Calculated properties

When NH4FePO4·H2O (space group Pc) is calculated with r2SCAN+U+rVV10, the H–O nearest-neighbor distance is 0.98 angstrom, the N–H nearest-neighbor distance is 1.02 angstrom, the P–O nearest-neighbor distance is 1.52 angstrom and the Fe–O nearest-neighbor distance is 2.03 angstrom.
When Gd4Zn5Ge6 (space group Cmc21) is calculated with DFT-r2SCAN, the n(Gd 5d) per atom summed over filled states is 2.3, the normalized first moment of the occupied Gd 5d projected density of states about EF is -3.03 eV, the n(Gd 4f) per atom summed over filled states is 7.1, the normalized first moment of the occupied Gd 4f projected density of states about EF is -5.68 eV, the n(Zn 3d) per atom summed over filled states is 9.9 and the normalized first moment of the occupied Zn 3d projected density of states about EF is -7.92 eV.
We ran DFT-r2SCAN on the (110) surface of Mo3Pd2N (space group P4132) (ending in 2 Mo over 2 Pd) and found that its surface relaxation Δz of the outer Mo atoms (relative to the slab center, outward positive) is -0.33 angstrom.
When orthorhombic K5AuO2At2 (space group Pbam, orthorhombic) is calculated with r2SCAN+rVV10, the E above hull is 0.0 meV/atom, the calculated density is 5.02 g/cc and the formation enthalpy with spin-orbit coupling is -1.285 eV per atom.
When orthorhombic Zr6RhCu5 (space group Cmmm, orthorhombic) is calculated with DFT-r2SCAN, the spontaneous magnetization is 0.15 T and the spin polarization at the Fermi level is -13 %.
We ran r2SCAN+U on monoclinic FeTi2O5 (space group C2/c, monoclinic) (at 300 K) and found that its a-axis lattice thermal conductivity of a single 100 nm grain is 4.0 W/m·K, its phonon thermal conductivity in the b direction inside one 100 nm grain is 4.5 W/m·K and its intragranular κ_lat along the c axis (grain size 100 nm) is 5.2 W/m·K.
We ran DFT-HSE06 on triclinic C24H32CuN4O6 (space group P-1, triclinic) and found that its calculated smallest direct gap is 3.91 eV.
We ran DFT-r2SCAN on trigonal Zr3Co8Au (space group P3m1, trigonal) and found that its plasma frequency is 2.41 eV, its √⟨v_F²⟩ is 1.66 ×10⁵ m/s, its ρλ is 16.7 ×10⁻¹⁶ Ω m², its ħω_p,min is 2.39 eV, its maximum Drude plasma frequency is 2.42 eV and its ρ0λ along the best axis is 16.3 ×10⁻¹⁶ Ω m².